Formula, Symmetry, Functional, Remark, Result
bixbyite-type thulium sesquisulfide, -, vdW-DF2, -, volume of the unit cell 2086 Å³; number of formula units Z 16
trigonal CdF6KSc, P312, LDA, -, conventional cell volume 142.6 Å³; number of formula units Z 1
orthorhombic CHf2N2V, Imm2, PBEsol, not the ground state; doubtful, conventional cell volume 129.0 Å³; number of formula units Z 2
rhombohedral N2NaTa, R-3m, r²SCAN, -, unit-cell volume (hexagonal axes) 142.7 Å³; number of atoms in the cell 12
monoclinic Ba2CdIn2O6, C2/m, PBEsol, -, unit cell volume (22 atoms) 381.8 Å³
tetragonal Cu2GeMgSe4, I-42m, PET-MAD-S 1.6 (machine-learned potential), -, unit cell volume 363.1 Å³; number of formula units Z 2; volume per atom 22.70 Å³
monoclinic Br4ClITi2, Pm, r²SCAN+D3(BJ), -, conventional cell volume 233.3 Å³; number of formula units Z 1
GaInO3 II, -, MACE-MPA-0+D3(BJ) (machine-learned potential), -, unit cell volume (10 atoms) 118.0 Å³